Computed values

Compound, Symmetry, System, Method, Remark, Result, experiment
zirconium rhodium gallium germanide Zr₃RhGa₃Ge₂, #189, -, DFT-r2SCAN, -, wavelength at the reflectance minimum 520 nm; dip reflectivity R_dip 47 %, -
Rh7Pt2, P-31m, -, DFT-r2SCAN, "metallic, and in good metals electrons carry most of the heat", ratio of bulk to shear moduli (K/G) 1.93; longitudinal acoustic velocity 5.71 km s⁻¹; shear wave velocity 3.16 km s⁻¹; mean sound velocity vm 3.52 km s⁻¹; Debye temperature θD 434 K; theoretical minimum κL 1.1 W/(m·K), -
"Fm-3m Al(100) on R-3 In6WO12(11-20), fit 2", -, -, r2SCAN+rVV10, -, closest atomic contact across the interface 1.75 angstrom; interfacial dipole energy 1.10 eV, -
hcp Gd, -, -, PBE0, -, incompressibility 40 GPa, bulk modulus 38.3 GPa
"amorphous arsenic-antimony-selenium (18 at.% As, 27 at.% Sb and 55 at.% Se)", -, -, r2SCAN with HSE06's shift, a learned potential made the glass, n (λ = 1550 nm) 3.286, -
intermetallic ScZn₂Al₃, #191, -, DFT-HSE06, -, min. optical phonon freq. at Γ (imag. as negative) 35.58 cm^-1, -
KCu₃O₁₀As₂, #12, -, DFT-r2SCAN, -, rigidity modulus 18.9 GPa; Young's modulus E 50.6 GPa; ν 0.33; crystallographic density Dx 4.25 g/cm³; bulk modulus B 47.4 GPa; universal elastic anisotropy index 5.6, -
Zr₃CN₂, #164, -, PET-OMat-S (machine-learned potential), -, min. optical phonon freq. at Γ (imag. as negative) 76.71 cm^-1, -
Sc4Co, I4/m, -, DFT-r2SCAN, -, incompressibility 63 GPa, -
CrAuGeSe₃, #63, -, DFT-r2SCAN, -, mean-field ordering temperature 143 K; spin-wave bandwidth 48 meV, -
chromium tin nitride Cr₃SnN, #115, tin-119 Mössbauer spectra, DFT-r2SCAN, -, Sn isomer shift relative to CaSnO₃ or SnO₂ 1.68 mm/s; Sn quadrupole splitting -0.37 mm/s; electric field gradient Vzz at Sn 4.47 ×10²¹ V/m²; electric field gradient asymmetry η at the tin nucleus 0.00, -
pyrochlore Ti₂Ho₂O₇, -, -, DFT-r2SCAN, -, electronic dielectric constant 5.41; RI 2.33; Δn 0.000; reflectance in the transparent region below the gap 0.159; αel 18.1 Å³ per formula unit, -